First-principles data

With HSE06, we obtain for BaHfAs<sub>2</sub>O<sub>8</sub> [C2/m] an average Hf-site bond length (6 nearest neighbors) of 2.056 Å.